Q: What does r2SCAN+rVV10 give for C9H9ClO3 (P21)?
A: The nearest neighbours (H–O) is 1.01 Å, the nearest neighbours (C–H) is 1.08 Å, the nearest neighbours (C–O) is 1.23 Å, the nearest neighbours (C–C) is 1.38 Å and the nearest neighbours (C–Cl) is 1.74 Å.

Q: What does r2SCAN+rVV10 give for C9H8O4S (#2)?
A: The nearest neighbours (H–O) is 1.01 Å, the nearest neighbours (C–H) is 1.08 Å, the nearest neighbours (C–O) is 1.23 Å, the nearest neighbours (C–C) is 1.38 Å and the nearest neighbours (C–S) is 1.76 Å.

Q: What does DFT (r2SCAN) give for GaV6Ge (#200)?
A: The nearest neighbours (V–V) is 2.37 Å, the nearest neighbours (V–Ge) is 2.66 Å and the nearest neighbours (V–Ga) is 2.67 Å.

Q: What does DFT (r2SCAN) give for LiVO2F2 (P21/m)?
A: The nearest neighbours (V–O) is 1.58 Å, the nearest neighbours (V–F) is 1.88 Å and the nearest neighbours (Li–F) is 1.98 Å.

Q: What does r2SCAN+rVV10 give for InCd2NaTe4 (#121)?
A: The nearest neighbours (In–Te) is 2.79 Å, the nearest neighbours (Cd–Te) is 2.84 Å and the nearest neighbours (Na–Te) is 2.98 Å.

Task: estimate the DFT (r2SCAN) result for Ti3Hf2N4 (#164).
Answer: nearest neighbours (Ti–N) 2.14 Å and nearest neighbours (Hf–N) 2.22 Å

Task: estimate the DFT (r2SCAN) result for Cu5Pt6Hf (#65).
Answer: nearest neighbours (Pt–Cu) 2.63 Å and nearest neighbours (Hf–Pt) 2.71 Å

Q: What does DFT (r2SCAN) give for SrCuCmS3 (#63)?
A: The nearest neighbours (Cu–S) is 2.32 Å, the nearest neighbours (Cm–S) is 2.79 Å and the nearest neighbours (Sr–S) is 3.00 Å.

Q: What does r2SCAN+rVV10 give for C19H21NO3 (P1)?
A: The nearest neighbours (H–O) is 0.97 Å, the nearest neighbours (C–H) is 1.08 Å, the nearest neighbours (C–O) is 1.23 Å, the nearest neighbours (C–N) is 1.35 Å and the nearest neighbours (C–C) is 1.39 Å.

Q: What does DFT (r2SCAN) give for Rh6LaSiSb3 (#187)?
A: The nearest neighbours (Rh–Si) is 2.46 Å, the nearest neighbours (Rh–Sb) is 2.60 Å and the nearest neighbours (La–Sb) is 3.19 Å.

Task: estimate the r2SCAN+rVV10 result for Cm2TeS2 (#164).
Answer: nearest neighbours (Cm–S) 2.74 Å and nearest neighbours (Cm–Te) 3.33 Å

Task: estimate the DFT (r2SCAN) result for PbAuSm (#194).
Answer: nearest neighbours (Au–Pb) 2.77 Å and nearest neighbours (Sm–Au) 3.37 Å

Task: estimate the DFT (r2SCAN) result for Ga6Pd7Mg4 (#229).
Answer: nearest neighbours (Pd–Ga) 2.54 Å and nearest neighbours (Mg–Pd) 2.89 Å

Task: estimate the DFT (r2SCAN) result for Pt4Ba3As4 (#71).
Answer: nearest neighbours (Pt–As) 2.49 Å, nearest neighbours (Ba–Pt) 3.29 Å and nearest neighbours (Ba–As) 3.36 Å

Q: What does r2SCAN+rVV10 give for Ba2AsP (Cm)?
A: The nearest neighbours (As–P) is 2.38 Å and the nearest neighbours (Ba–P) is 3.20 Å.

Q: What does DFT (r2SCAN) give for Mn7Al12 (P-1)?
A: The nearest neighbours (Mn–Al) is 2.52 Å.